At the r2SCAN level, tetragonal LaC2 [I4/mmm] shows a free-carrier plasma energy without interband screening of 5.74 eV, a minimum unscreened plasma energy over polarizations of 5.25 eV, a lowest plasmon frequency of 2.68 eV, a width of the transparent window on the high-energy side of the plasmon of 0.13 eV, a plasmonic FOM (−Re ε/Im ε) at 633 nm of 5.4 and a solar energy absorption of an opaque layer of 28 %.
At the r2SCAN level, cesium diuranate [C2/m] shows a max. phonon frequency of 874 cm^-1, an ω$_{LO}$,max at Γ of 874 cm^-1, a phonon band center of 270 cm^-1, a Debye temperature from the first moment of the phonon density of states of 518 K, a largest frequency gap in the phonon band structure of 127 cm^-1 and a zero-point energy of 50.2 meV atom⁻¹.
At the r²SCAN with HSE06 band edges level, B incorporated on the Si sublattice (B$_\text{Si}$) in Ca$_{3}$Al$_{3}$NbSi$_{2}$O$_{14}$ [P321] shows a ZPL position for electron capture by a center of charge 0 of 3.66 eV, a relaxation energy for electron capture in charge state 0 of 1.68 eV, a mean phonon energy ħω for electron capture at q = 0 of 77 meV, a lower bound on the Huang–Rhys factor S for electron capture in charge state 0 of 21.9, a classical barrier for nonradiative electron capture in the 0 charge state of 0.59 eV and a luminescence band maximum for radiative capture of an electron by the defect with charge 0 of 1.98 eV.
According to PET-MAD-S 1.6 (machine-learned potential), bismuth antimonate [I4$_{1}$/amd] has a C$_{44}$ of 35.70 GPa, a Hill-averaged Poisson ratio of 0.353, a polycrystalline longitudinal sound velocity of 4.771 km s⁻¹, a transverse elastic wave velocity in the polycrystal of 2.273 km s⁻¹ and a Θ$_{D}$ (elastic) of 302.9 K.
At the r2SCAN level, Ca$_{2}$Co$_{2}$Si$_{2}$C [C2/m] shows a plasma energy ħω_p of 2.56 eV, an rms band velocity at the Fermi level of 3.33 ×10⁵ m/s, a ρ$_{0λ}$ product of 26.9 ×10⁻¹⁶ Ω m², a minimum plasma energy ħω_p of 1.65 eV, a largest principal plasma frequency of 2.97 eV and a resistivity–mean free path product along the best axis of 19.5 ×10⁻¹⁶ Ω m².
At the r²SCAN+rVV10 level, glassy bismuth lanthanum tungsten tellurium oxide (La/(Bi+La+W+Te) = 0.3, W/(Bi+La+W+Te) = 0.19, Te/(Bi+La+W+Te) = 0.1) (remark: a learned potential made the glass; this method failed its lab check; its conductivities tend to be low) shows an AF thermal conductivity at 100 K of 0.272 W/mK, an AF thermal conductivity at 150 K of 0.343 W/mK, an AF thermal conductivity at 200 K of 0.392 W/mK, an AF thermal conductivity at 250 K of 0.427 W/mK, an AF thermal conductivity at 400 K of 0.481 W/mK and an AF thermal conductivity at 500 K of 0.497 W/mK.
At the PBEsol level, a (010)-oriented CaMg$_{5}$Cu$_{2}$ surface [Immm] (4.1 Å thick) shows a calculated band gap of 0.00 eV.
According to r2SCAN, CaScCo$_{4}$ [F-43m] has an imaginary part of the dielectric constant due to interband transitions at 3 eV of 11 and an imaginary part of the dielectric constant due to interband transitions at 5 eV of 6.2.